Task: estimate the PBEsol result for NiS (Fm-3m).
Answer: unit cell volume 100.8 Å³ and number of formula units Z 4

Task: estimate the HSE06 result for lithium calcium germanate (I-42m).
Answer: unit cell volume (16 atoms) 174.1 Å³

Task: estimate the PBEsol result for HfTiWPd (P4mm).
Answer: unit cell volume (4 atoms) 66.28 Å³

Q: What does r²SCAN give for thulium zirconium antimonide (TmZrSb) (I4/mmm)?
A: The unit cell volume is 296.0 Å³, the number of atoms in the cell is 12 and the volume per atom is 24.67 Å³.